Computed values

| crystal | space group | system | method | remark | result |
|---|---|---|---|---|---|
| magnesia (MgO) | - | +4.5% [110]/[001] shear strain | MACE-MPA-0 (machine-learned potential) | - | strain energy 8.287 meV atom⁻¹; shear stress 6.130 GPa |
| hexagonal ordered Ta0.5Nb0.5C | P-6m2, no. 187 | - | DFT-PBEsol | without LO-TO splitting | top zone-centre optical mode 693 cm-1 |